InGa4P2As3 (Imm2, no. 44), uniaxial [010] strain of -1%
functional: SG4
computed direct band gap: 0.521 eV